crystal; symmetry; theory; remark; result
Ba₄(CN₂)N₂; Pnma; r2SCAN shifted to the HSE06 gap; -; "a-axis refractive index at 589 nm 2.77; index of refraction along b at a wavelength of 589 nm 2.65; nc(589 nm) 2.58"
K₂Zn₃SiAs₄; C222; r2SCAN shifted to the HSE06 gap; -; "a-axis refractive index at 589 nm 3.42; index of refraction along b at a wavelength of 589 nm 2.94; nc(589 nm) 3.42"
Ge₃O₄; Pbam; r2SCAN shifted to the HSE06 gap; -; "a-axis refractive index at 589 nm 2.25; index of refraction along b at a wavelength of 589 nm 2.16; nc(589 nm) 2.63"
AgInGe₂O₆; C2/c; r2SCAN shifted to the HSE06 gap; -; "refractive index at 589 nm for light polarized at 38° to a 1.94; index of refraction along b at a wavelength of 589 nm 1.99; n (λ = 589 nm, E at 47° to c) 2.01"
C₄H₃₂Ca₃O₂₆P₂; P-1; r2SCAN+rVV10 shifted to the HSE06 gap; -; "refractive index at 589 nm for light polarized at 37° to a 1.52; n (λ = 589 nm, E at 30° to c) 1.56; n(589 nm) at 34° from the b axis 1.59"
Cu₂PdCl₄; I4/m; r2SCAN shifted to the HSE06 gap; -; "index of refraction at 589 nm for light polarized perpendicular to the c-axis 3.94; nc(589 nm) 3.29"
Ti2Pt2In; P4/mbm; r2SCAN; doubtful; optical constant n at 589 nm 3.479
RbNa₂NpCl₆; R3; r2SCAN+rVV10 shifted to the HSE06 gap; -; "index of refraction at 589 nm for light polarized perpendicular to the c-axis 1.64; nc(589 nm) 1.65"
Gd₄Au₂O₉; Pbcn; r2SCAN shifted to the HSE06 gap; -; "a-axis refractive index at 589 nm 2.35; index of refraction along b at a wavelength of 589 nm 2.10; nc(589 nm) 2.35"
ScIn₂VO₆; R3; r2SCAN+U shifted to the HSE06 gap; -; "index of refraction at 589 nm for light polarized perpendicular to the c-axis 2.13; nc(589 nm) 2.06"
Ca₄PdN₂; Cmcm; r2SCAN shifted to the HSE06 gap; -; "a-axis refractive index at 589 nm 1.99; index of refraction along b at a wavelength of 589 nm 3.32; nc(589 nm) 4.08"
CaMg₄V₃O₁₂; Cc; r2SCAN+U shifted to the HSE06 gap; -; "index of refraction at 589 nm almost perpendicular to the ab-plane 1.95; index of refraction along b at a wavelength of 589 nm 2.00; refractive index at 589 nm for light polarized at 4° to a 2.00"
Tl₃Cd₂SbO₆; C2/m; r2SCAN shifted to the HSE06 gap; -; "refractive index at 589 nm nearly parallel to a* 2.90; n (λ = 589 nm, E at 9° to c) 2.95; index of refraction along b at a wavelength of 589 nm 2.97"
LiYSiO4; Pnma; r2SCAN shifted to the HSE06 gap; -; "a-axis refractive index at 589 nm 1.73; index of refraction along b at a wavelength of 589 nm 1.71; nc(589 nm) 1.70"
Cs₂PtPa₃O₁₂; R-3m; r2SCAN shifted to the HSE06 gap; -; "index of refraction at 589 nm for light polarized perpendicular to the c-axis 1.68; nc(589 nm) 1.51"
Na₄In₃AlS₈; R-3m; r2SCAN shifted to the HSE06 gap; -; "index of refraction at 589 nm for light polarized perpendicular to the c-axis 2.46; nc(589 nm) 2.33"